Calculated properties

Task: estimate the r2SCAN result for B31 RhSi.
Answer: thermal pressure at 300 K (a) 5.1 MPa/K, thermal pressure at 300 K (b) 5.4 MPa/K and thermal pressure at 300 K (c) 4.1 MPa/K

Task: estimate the HSE06+BSE result for rhombohedral Na₃LuBr₆ (R3, #146) (in the Na₃LuCl₆ lattice) (remark: doubtful).
Answer: binding energy of the lowest direct exciton 1.262 eV, energy of the lowest bright exciton 4.831 eV and refractive index at 589 nm with excitons 2.006

Task: estimate the HSE06 result for tetragonal Fr₂ScBr₅ (P4/mmm, #123).
Answer: calculated least direct gap 4.13 eV, calculated band gap with spin-orbit coupling 4.02 eV and calculated least direct gap with spin-orbit coupling 4.11 eV

Q: What does DD-RSH-CAM give for the point defect V_O in rhombohedral K₂Ge(IO₃)₆ (R3̄, #148) (18f (0.06, 0.54, 0.12)) (remark: further charges may be stable)?
A: The transition level above valence band (+2/0) is 2.54 eV and the transition level below conduction band (+2/0) is 3.28 eV.